Computed values

At the r2SCAN with spin-orbit coupling level, CuPt-ordered GaAs0.5P0.5 shows a split-off energy Δ_0 at the VBM in r²SCAN of 0.233 eV, a spin splitting at the top of the valence band with the r2SCAN meta-GGA of 0.000 meV, a Rashba spin-orbit coupling strength at the top of the valence band in r2SCAN of 0.01 eV Å, a CBM spin splitting (r2SCAN) of 0.000 meV and a CBM Rashba splitting parameter calculated with r²SCAN of 0.06 eV Å.